{"formula": "rhombohedral Cl1 Cs1 F6", "sg": "R-3", "xc": "PET-MAD-S 1.6 (machine-learned potential)", "heat of formation [eV per atom]": -1.31}
{"formula": "4H-SiC", "case": "pair made of the Si vacancy and a C antisite on the Si site (V_{Si}–C_{Si})", "xc": "HSE06 hybrid DFT", "remark": "C_Si–v_Si(+1) can rearrange into a lower defect; C_Si–v_Si can rearrange into a lower defect; v_Si can rearrange into a lower defect", "pairing energy for (C_{Si}-V_{Si})^• formed from C_{Si}^× + V_{Si}^× + h⁺ (> 0 is attractive) [eV]": 0.81}
{"formula": "monoclinic As2 Ba1 Ge1 O8", "sg": "C2/m", "case": "at 300 K", "xc": "r2SCAN meta-GGA", "phonon thermal conductivity [W/(m K)]": 2.5, "lattice thermal conductivity without isotope scattering [W/(m K)]": 2.6, "lattice contribution to the thermal conductivity with 100 nm grains [W/(m K)]": 2.1, "lattice contribution to the thermal diffusivity [mm²/s]": 1.2, "isochoric heat capacity per unit volume [MJ/(m³ K)]": 2.13, "heat-capacity-weighted anharmonic linewidth (% of frequency)": 3.4}
{"formula": "(0 0 1)-oriented orthorhombic Cr1 S3 Th1 surface", "sg": "Pnma", "case": "Th termination above 2 S, from the bulk band edges", "xc": "HSE06 hybrid DFT", "CBM depth below vacuum [eV]": 2.63}
{"formula": "Mg3Pd3Ga2", "sg": "Cmcm", "case": "(110) surface, 7.7 Å film", "xc": "r2SCAN meta-GGA", "mean nearest-neighbour distance [angstrom]": 2.564, "distance between the top and bottom atomic planes of the slab [angstrom]": 6.800, "smallest interatomic separation [angstrom]": 2.432}
{"formula": "cubic C3 O9 Y2", "sg": "I213", "xc": "r2SCAN meta-GGA", "non-SOC r2SCAN band gap [eV]": 6.45}
{"formula": "KNI", "sg": "P21/c", "xc": "r2SCAN+rVV10", "magnitude of the N quadrupole coupling constant [MHz]": 5.50, "highest pure quadrupole resonance frequency of nitrogen [MHz]": 4.13, "main component V_zz of the EFG tensor at I [×10²¹ V/m²]": -1.75, "iodine electric field gradient (EFG) asymmetry parameter": 0.29, "magnitude of the I quadrupole coupling constant [MHz]": 29.1, "highest pure quadrupole resonance frequency of iodine [MHz]": 8.59}
{"formula": "tetragonal Pd4Se (001)/cubic Cu (100) interface", "xc": "r2SCAN+rVV10", "ideal work of separation [J/m^2]": 3.42, "shortest interfacial contact distance [angstrom]": 2.43, "interfacial contact potential [eV]": 0.231}